- InNbO2F2 (Pna21, No. 33): HSE06 total magnetic moment per atom 0.0 Bohr magnetons per atom
- Y8W11O46 (P2, No. 3): r2SCAN+U (remark: the magnetic order is undecided) total magnetic moment per atom 0.0 Bohr magnetons per atom
- VPt2Be (P4/mmm): r2SCAN total magnetic moment per atom 0.0 Bohr magnetons per atom
- Ni2Pt (Pnma, No. 62): r2SCAN total magnetic moment per atom 0.7 Bohr magnetons per atom
- L12 CrPd3, [110], [001] shear strain component = +6.75%: r2SCAN+SOC (remark: not the ground state) total magnetic moment per atom 0.8 Bohr magnetons per atom
- Fe2KSe2 (I4/mmm, No. 139): PBEsol total magnetic moment per atom 1.2 Bohr magnetons per atom
- Cs2LiCu5Se6 (Pmn21, No. 31): r2SCAN total magnetic moment per atom 0.0 Bohr magnetons per atom
- NaScTi7O16 (Pmm2, No. 25): B3LYP total magnetic moment per atom 0.0 Bohr magnetons per atom